Simulation summary

compound, space group, theory, remark, result
monoclinic CaSr2Ba3O6, C2/m, DFT-r2SCAN, -, unit cell volume 445.2 Å³; number of atoms in the cell 24
rhombohedral TaNb3C3, R3m, DFT-PBEsol, -, unit cell volume (hexagonal axes) 256.1 Å³; number of formula units Z 3
hexagonal caesium peroxide, P-62m, PBEsol+D3, -, unit cell volume (12 atoms) 283.0 Å³
Hf4C3, Cmmm, DFT-r2SCAN, -, unit cell volume (14 atoms) 198.7 Å³
monoclinic GaIn2Y6P3, C2/m, DFT-PBEsol, -, unit cell volume (24 atoms) 591.3 Å³; volume per atom 24.64 Å³
Ba2Cd2As3, C2/m, r2SCAN+rVV10, -, unit cell volume 801.9 Å³; number of atoms in the cell 28
orthorhombic HfAg2SeTe2, Cmc21, DFT-HSE06, -, unit cell volume (24 atoms) 636.1 Å³
rhombohedral FeVO3, R3c, DFT-PBEsol, doubtful, unit cell volume (hexagonal axes) 289.5 Å³; number of formula units Z 6; volume per atom 9.649 Å³
trigonal tin monocarbide, P3m1, DFT-r2SCAN, -, unit cell volume 321.4 Å³; number of atoms in the cell 20
tetragonal AuZr2Hf, P4/mmm, DFT-PBEsol, -, unit cell volume (4 atoms) 82.38 Å³; volume per atom 20.60 Å³
AgPt2Se3, P-3m1, r2SCAN+rVV10, -, unit cell volume 244.1 Å³; number of atoms in the cell 12; volume per atom 20.34 Å³
tetragonal Al5Ir2Nb, I4/mmm, DFT-HSE06, -, unit cell volume (Z = 2) 237.4 Å³
rhombohedral sodium hexafluorobismuthate, R-3, DFT-r2SCAN, -, "unit cell volume (hexagonal axes, Z = 3) 375.6 Å³"
Cu2CoO4, Fd-3m, DFT-r2SCAN, -, unit cell volume 553.3 Å³; number of atoms in the cell 56
Ca6Ge2SO, C2/m, MACE-MPA-0 (machine-learned potential), -, unit cell volume (Z = 2) 497.2 Å³
Th2ScB6C3, P6/mmm, DFT-r2SCAN, -, unit cell volume 136.3 Å³; number of formula units Z 1
rhombohedral URbF6, R-3, DFT-HSE06, -, unit cell volume (hexagonal axes) 448.7 Å³; number of atoms in the cell 24
Ti3Zn2Ga, P4/mmm, DFT (LDA), -, unit cell volume (6 atoms) 86.32 Å³
Mn4Co3Ni, P4/mmm, HISS, doubtful, unit cell volume (8 atoms) 116.6 Å³
tetragonal Zn5S4Te, I-4m2, PET-OMat-S (machine-learned potential), -, unit cell volume (20 atoms) 438.3 Å³
cubic PbCu2Dy, Fm-3m, DFT-r2SCAN, -, unit cell volume (Z = 4) 302.0 Å³
cubic Al2La6O, Fm-3m, SevenNet-0 (machine-learned potential), -, unit cell volume 1019 Å³; number of formula units Z 4
Ba4PtPd, C2/m, DFT-PBEsol, -, unit cell volume 514.3 Å³; number of atoms in the cell 12; volume per atom 42.86 Å³
YRuZn2, Pnma, DFT-r2SCAN, -, unit cell volume 288.6 Å³; number of formula units Z 4